Calculated properties

## K2InNpO6 in Fm-3m
DFT-r2SCAN results
Vzz at the K nucleus: 0.00 ×10²¹ V/m²
Vzz at the In nucleus: 0.00 ×10²¹ V/m²
Vzz at the Np nucleus: 0.00 ×10²¹ V/m²
Vzz at the O nucleus: 6.47 ×10²¹ V/m²
oxygen electric field gradient (EFG) asymmetry parameter: 0.00
unsigned quadrupole coupling constant (QCC) of O: 4.01 MHz